Simulation summary

Formula; Space group; System; Functional; Result
triclinic CuNi2TeO6; P1, No. 1; temperature: 300 K; r2SCAN+U; "cubic anharmonic force as a percentage of the harmonic force at classical thermal displacements 15; percentage share of four-phonon interactions in the scattering of heat-conducting phonons 6; off-diagonal contribution to lattice thermal conductivity in percent 3"
aragonite-type SrCO3; -; temperature: 600 K; r²SCAN; "cubic anharmonic force as a percentage of the harmonic force at classical thermal displacements 19; percentage share of four-phonon interactions in the scattering of heat-conducting phonons 22"
rhombohedral La2NiMnO6; -; temperature: 600 K; r2SCAN+U; "cubic anharmonic force as a percentage of the harmonic force at classical thermal displacements 20; percentage share of four-phonon interactions in the scattering of heat-conducting phonons 31; off-diagonal contribution to lattice thermal conductivity in percent 41"
CaCTeO5; Pbca; at 600 K; r²SCAN; "cubic anharmonic force as a percentage of the harmonic force at classical thermal displacements 19; percentage share of four-phonon interactions in the scattering of heat-conducting phonons 20; off-diagonal contribution to lattice thermal conductivity in percent 49"
Sr5SnTe6; C2/m; at 300 K; r2SCAN+rVV10; "cubic anharmonic force as a percentage of the harmonic force at classical thermal displacements 22; percentage share of four-phonon interactions in the scattering of heat-conducting phonons 21"
rhombohedral CsZr2(PO4)3; R-3c, No. 167; temperature: 300 K; r²SCAN; "cubic anharmonic force as a percentage of the harmonic force at classical thermal displacements 13; percentage share of four-phonon interactions in the scattering of heat-conducting phonons 23; off-diagonal contribution to lattice thermal conductivity in percent 27"
trigonal ordered CdSe0.5S0.5; P3m1, No. 156; temperature: 300 K; r2SCAN+rVV10; "cubic anharmonic force as a percentage of the harmonic force at classical thermal displacements 24; percentage share of four-phonon interactions in the scattering of heat-conducting phonons 41; off-diagonal contribution to lattice thermal conductivity in percent 1"
trigonal Ba3Fe2WO9; P-3m1, No. 164; temperature: 600 K; r2SCAN+U; "cubic anharmonic force as a percentage of the harmonic force at classical thermal displacements 22; percentage share of four-phonon interactions in the scattering of heat-conducting phonons 12; off-diagonal contribution to lattice thermal conductivity in percent 26"